DFT results

Calculations on C18H28CuF2N4O6 (P-1) with r2SCAN+rVV10 yield a calculated bandgap energy of 1.87 eV.
Calculations on Fr3TeSe (P-6) with r2SCAN+rVV10 yield a calculated bandgap energy of 1.34 eV.
With r2SCAN+D3(BJ), we obtain for TaNbMoS5Se (P1) a calculated bandgap energy of 0.00 eV.
Calculations on As2PoTe2 (R-3m) with r2SCAN+D4 (remark: without spin-orbit coupling) yield a calculated bandgap energy of 0.16 eV.
Calculations on cotunnite-type CaH2 with HSE12 yield a calculated bandgap energy of 4.39 eV.
With r2SCAN+D3(BJ), we obtain for BaCu2GeS3Se (P1) (+2% biaxial strain parallel to (100)) a calculated bandgap energy of 1.11 eV.
Calculations on HfZrN2Se (C2/m) with DD-RSH-CAM yield a calculated bandgap energy of 1.34 eV.
With r2SCAN+D3(BJ), we obtain for GaAl4P5 (I-4) (+1% biaxial strain in the (110) plane) a calculated bandgap energy of 1.82 eV.
With HISS, we obtain for MgZnS2 (P3m1) (periodic 1/1 multilayer) a calculated bandgap energy of 4.23 eV.
Calculations on SbBO3 (Cc) with HSE06 hybrid DFT yield a calculated bandgap energy of 4.76 eV.
Calculations on a (100)-oriented surface of K3NiO2 (P4_2/mnm) (9.0 Å thick film) with DFT (PBEsol) yield a calculated bandgap energy of 0.00 eV.
With HSE06 hybrid DFT, we obtain for HgZn2CdSSe3 (Cm) (-0.75% biaxial strain parallel to (001)) a calculated bandgap energy of 1.30 eV.
With N12, we obtain for MgCa4O5 (I4/m) a calculated bandgap energy of 4.00 eV.
With HISS, we obtain for ScCo2BSi (Fmm2) a calculated bandgap energy of 0.00 eV.
Calculations on the (010) surface of Al5P4As (Cm) (7.8 Å film) with HSE06 hybrid DFT yield a calculated bandgap energy of 2.04 eV.
With r2SCAN+rVV10, we obtain for LiGa2AsSe2 (I-4m2) a calculated bandgap energy of 1.36 eV.